Computed values

orthorhombic WMoCu₅Ir (Amm2)
functional: PBEsol
cell volume (16 atoms): 206.2 Å³
volume per atom: 12.89 Å³

cubic Al₃GaSb₄ (P4̄3m)
functional: PBE
cell volume: 241.6 Å³
number of formula units Z: 1